First-principles data

Within Boltzmann equation in r²SCAN+rVV10, with Sc's mass set to 175, rhombohedral ScSiTe3 [R-3] (temperature: 300, mass of: Sc, mass: 175.0) (remark: relaxed again to a c axis 8% shorter than its try's) is found to have an orientation-averaged phonon thermal conductivity at 300 K from the Boltzmann transport equation using r²SCAN and a modified mass for one element of 3.96 W/m-K, a largest principal value of the r2SCAN BTE lattice thermal conductivity tensor at 300 K with the mass of one element artificially altered of 5.44 W/m-K, a lowest directional κL at 300 K (r2SCAN, phonon BTE, mass of one element altered) of 0.98 W/m-K, a lattice thermal conductivity anisotropy κ_max/κ_min at 300 K with one element's mass changed (BTE, r2SCAN) of 5.56, an orientationally averaged lattice thermal conductivity κl at 300 K with monoisotopic elements and mass substitution on one species (Peierls–Boltzmann equation, r2SCAN) of 4.02 W/m-K and an average phonon linewidth-to-frequency ratio at 300 K from the r2SCAN Boltzmann transport equation with the mass of one element modified of 0.77 %.